Calculated properties

Calculations on rock salt ZnO with derived from AFQMC on cohesion (with the RPA's size correction) yield a correlation part of the cohesive energy of 1.64 eV/atom.